formula, space group, functional, result
TiPtNi2Ge2, No. 99, r²SCAN, volume of the unit cell 82.91 Å³; number of atoms in the cell 6
SrCoOsO6, No. 149, r²SCAN+U, unit cell volume (Z = 1) 117.2 Å³
double perovskite Ba2ScSbO6, -, GGA-PBEsol, volume of the conventional unit cell (Z = 4) 548.4 Å³; volume per atom 13.71 Å³
Au2Ga, No. 194, PET-OMat-S (machine-learned potential), cell volume V (Z = 2) 118.9 Å³; volume per atom 19.82 Å³
lithium metagermanate, No. 36, SCAN, unit cell volume 253.0 Å³; number of atoms in the cell 24; volume per atom 10.54 Å³
Fe2S2ClI, Pmm2, rev-vdW-DF2, unit-cell volume 119.9 Å³; number of formula units Z 1
Na2YAuBr6, No. 225, GGA-PBE, cell volume V (40 atoms) 1410 Å³; volume per atom 35.26 Å³
AgCuO2, P21/c, r²SCAN, unit cell volume 92.56 Å³; number of formula units Z 2; volume per atom 11.57 Å³